Calculated properties

We ran DFT (r2SCAN) on Ti5Au2C3 (R-3m, no. 166) and found that its total magnetic moment is 0.00 μB per formula unit. When V2FePd5 (I4/mmm, no. 139) is calculated with BEEF-vdW (remark: another spin order may be lower), the magnetic moment is 3.74 μB/formula unit. When Hg5H2ClF2 (C2/m, no. 12) is calculated with r2SCAN+rVV10, the total spin moment per formula unit is 0.00 μB. We ran PBE+U on Mn2FeB2O6 (Pnnm, no. 58) and found that its M_tot per f.u. is 0.00 Bohr magnetons. When MoFe2B4 (Immm, no. 71) is calculated with DFT (r2SCAN) (remark: other calculations of this phase find no net moment), the magnetic moment is 2.00 μB per formula unit. When C2O2N2Br2 (P21/c, no. 14) is calculated with r2SCAN+rVV10, the magnetic moment is 0.00 μB per formula unit. When KNiPaTe3 (P21/m, no. 11) is calculated with r2SCAN+rVV10, the total magnetic moment is 0.08 μB per formula unit. When Ag16Cu8ReP7Se32 (P1) is calculated with DFT (r2SCAN), the magnetic moment is 0.00 μB per formula unit. We ran HSEsol on Ag3Rh3Co6Al4 (Cm, no. 8) (remark: another spin order may be lower) and found that its total magnetic moment is 11.41 μB per formula unit. We ran DFT (r2SCAN) on Mg10N (R-3m, no. 166) and found that its total magnetic moment is 0.00 μB/formula unit. When MgRuSn4 (I4/mcm, no. 140) is calculated with rev-vdW-DF2, the magnetic moment per formula unit is 0.00 μB. We ran DFT (r2SCAN) on Be3As4Se (P-4m2, no. 115) and found that its net magnetic moment is 0.00 μB/formula unit.